Simulation summary

Q: What does r2SCAN with HSE06 band edges give for the Lu₃Si₅/c-BN (001) contact (remark: this method failed its lab check)?
A: The n-type Schottky barrier is 3.37 eV and the p-type Schottky barrier is 2.41 eV.

Task: estimate the r2SCAN+rVV10 with HSE06 band edges result for NbGa₃ (001) deposited on NaMgF₃ (010) (remark: this method failed a lab check: a barrier's change between two metals on one substrate).
Answer: n-type Schottky barrier 2.95 eV and p-type Schottky barrier 6.66 eV